Crystal  Symmetry  Functional  Remark  Result
niobium hemicarbide  Fd3̄m  SevenNet-0 (machine-learned potential)  -  volume of the conventional unit cell (48 atoms) 689.3 Å³
PbZnSeTe  R3m  PET-OMat-S (machine-learned potential)  -  volume of the conventional unit cell (hexagonal axes, Z = 3) 351.0 Å³
AgB₃P₃  Pm  LDA  -  volume of the conventional unit cell 112.8 Å³; number of formula units Z 1
CuGaAsCl  R3m  PBE+D3(BJ)  -  volume of the conventional unit cell (hexagonal axes, 12 atoms) 279.6 Å³
CsCeYbF6  F-43m  r2SCAN+U  -  volume of the conventional unit cell 782.3 Å³; number of formula units Z 4; volume per atom 21.73 Å³
ErFe6Ge6  P6/mmm  r2SCAN  -  volume of the conventional unit cell 184.2 Å³; number of atoms in the cell 13
MgZn₆Se₅Te₂  R3m  PBEsol  -  volume of the conventional unit cell (hexagonal axes, 42 atoms) 1027 Å³
SrCdC₂N₄  Cmcm  r2SCAN  -  volume of the conventional unit cell 516.3 Å³; number of formula units Z 4
ZnMnAlS₄  Imma  r2SCAN  -  volume of the conventional unit cell (Z = 4) 509.0 Å³
MoAl₈  I4/mmm  HSE06  -  volume of the conventional unit cell 284.2 Å³; number of atoms in the cell 18
cupric selenide  P4/nmm  PBE+D3(BJ)  -  volume of the conventional unit cell (Z = 2) 72.04 Å³
InGa₃AlP₄As  Cm  PET-OMat-S+D3(BJ) (machine-learned potential)  -  volume of the conventional unit cell 432.9 Å³; number of atoms in the cell 20
MgMnSnO₄  Imma  r2SCAN+U  -  volume of the conventional unit cell (Z = 4) 340.2 Å³
Rh7Ir  Fm-3m  r2SCAN  -  volume of the conventional unit cell 440.6 Å³; number of atoms in the cell 32; volume per atom 13.77 Å³
Li₄Y₃MnSe₈  R3̄m  r2SCAN  -  volume of the conventional unit cell (hexagonal axes) 1065 Å³; number of atoms in the cell 48
KAu2PSe4  I222  r2SCAN  -  volume of the conventional unit cell (16 atoms) 456.3 Å³
Pd3Ag  Cmmm  r2SCAN  -  volume of the conventional unit cell (Z = 2) 123.5 Å³; volume per atom 15.44 Å³
Pt₃Cd  P6̄m2  LDA  -  volume of the conventional unit cell 61.41 Å³; number of formula units Z 1
In₃PAsSb  P3m1  PBE  -  volume of the conventional unit cell (Z = 1) 187.1 Å³; volume per atom 31.18 Å³
ZnSiSe₃  R3̄  LDA  doubtful: it relaxed to a cell whose proportions differ from the given one's by over 8%  volume of the conventional unit cell (hexagonal axes, Z = 6) 605.8 Å³
Nb₈Ni₃Ru  C2/m  r2SCAN  -  volume of the conventional unit cell (Z = 2) 378.1 Å³; volume per atom 15.75 Å³
Ca₃SbN  Pm3̄m  r2SCAN  -  volume of the conventional unit cell 113.8 Å³; number of formula units Z 1
Ba₂CaN₂  I4/mmm  PBEsol  -  volume of the conventional unit cell (10 atoms) 249.9 Å³
Ba5In4Ga  P4/mmm  r2SCAN  -  volume of the conventional unit cell 384.4 Å³; number of formula units Z 1